First-principles data

At the DFT (r2SCAN) level, KTmSiS4 (space group P21) (remark: 4f levels left out) shows an energy above hull of 0.0 meV/atom and a density of 3.55 g/cm³.
At the DFT (r2SCAN) level, rhombohedral ZnReF6 (space group No. 148) shows an energy above hull of 0.0 meV/atom, a cohesive energy of 4.21 eV/atom, a density of 5.85 g/cm³ and a formation energy with spin-orbit coupling of -2.418 eV/atom.
Experimentally, MoO3 (Pnma) has a cohesive energy of 5.5367 eV per atom (rhombic, 0 K) and a density of 4.7 g/cm³ (given as relative density). According to DFT (r2SCAN), orthorhombic MoO3 (space group No. 62) has an energy above hull of 0.0 meV/atom, a cohesive energy of 5.61 eV/atom and a density of 4.33 g/cm³.
At the r²SCAN+rVV10 level, orthorhombic Sb4Se3S3 (space group No. 26) shows an energy above hull of 7 meV/atom, a cohesive energy of 3.15 eV/atom, a density of 5.26 g/cm³ and a formation energy with spin-orbit coupling of -0.287 eV/atom.
According to DFT (r2SCAN), triclinic Li2CuHgCl6 (space group No. 1) has an energy above hull of 41 meV/atom, a cohesive energy of 2.78 eV/atom, a density of 3.71 g/cm³ and a formation energy with spin-orbit coupling of -1.251 eV/atom.
According to r²SCAN+rVV10, monoclinic RbNpCl4 (space group No. 15) has an energy above hull of 110 meV/atom, a cohesive energy of 4.21 eV/atom, a density of 4.13 g/cm³ and a formation energy with spin-orbit coupling of -2.339 eV/atom.
According to r²SCAN+rVV10, rhombohedral Rb4GeBr6 (space group No. 167) has an energy above hull of 0.0 meV/atom, a cohesive energy of 3.11 eV/atom and a density of 3.78 g/cm³.
According to DFT (r2SCAN), monoclinic Cs2Ca3(SO4)4 (space group No. 14) has an energy above hull of 12 meV/atom, a cohesive energy of 4.88 eV/atom and a density of 3.17 g/cm³.
According to DFT (r2SCAN), FeRh2Se4 (space group C2/m) has an energy above hull of 41 meV/atom, a cohesive energy of 4.11 eV/atom and a density of 7.18 g/cm³.
At the r²SCAN+rVV10 level, HoSCl (space group Pmmn) (remark: 4f levels left out) shows an energy above hull of 11 meV/atom and a density of 4.95 g/cm³.
At the DFT (r2SCAN) level, rhombohedral Ca2LuSbO6 (space group No. 148) shows an energy above hull of 27 meV/atom, a cohesive energy of 5.73 eV/atom, a density of 6.02 g/cm³ and a formation energy with spin-orbit coupling of -2.921 eV/atom.
At the DFT (r2SCAN) level, MgGaAlO4 (space group Imma) shows an energy above hull of 18 meV/atom, a cohesive energy of 5.61 eV/atom and a density of 4.55 g/cm³.